Computed values

Crystal & Space group & Functional & Remark & Result \\
\hline
SnZr$_2$O$_3$ & P$\bar{6}$m2 & MACE-MPA-0 (machine-learned potential) & doubtful: it relaxed to a cell whose proportions differ from the given one's by over 8% & cell volume (Z = 1) 102.9 Å³ \\
Cd6SSeTe4 & #156 & rVV10 & doubtful & cell volume (12 atoms) 323.5 Å³ \\
SrHOBr & P3m1 & MACE-MPA-0 (machine-learned potential) & - & cell volume (4 atoms) 82.51 Å³ \\
rock-salt AgF & - & SCAN & - & cell volume 117.6 Å³; number of formula units Z 4; volume per atom 14.69 Å³ \\
Ti2CSi & P63/mmc & LDA & - & cell volume 98.36 Å³; number of formula units Z 2 \\
VAu & P21/m & BEEF-vdW & - & cell volume (Z = 2) 64.54 Å³; volume per atom 16.14 Å³ \\
PtFe & P$\bar{6}$m2 & EAM (force field) & - & cell volume (Z = 1) 24.82 Å³ \\
TaCr2 & Fd-3m & HSE06 & - & cell volume (Z = 8) 323.1 Å³ \\
Ga$_2$AlIn$_3$Sb$_6$ & P31m & PBE+D4 & - & cell volume 385.2 Å³; number of atoms in the cell 12 \\
Nb$_2$Zr$_2$HfN$_5$ & I4mm & PET-OMAD-S (machine-learned potential) & - & cell volume (Z = 2) 223.9 Å³ \\
LiTlCd3Zn7Co2S13 & Cm & r2SCAN & - & cell volume 1123 Å³; number of formula units Z 2 \\
L12 PtPd$_3$ & - & r2SCAN & - & cell volume 60.13 Å³; number of atoms in the cell 4 \\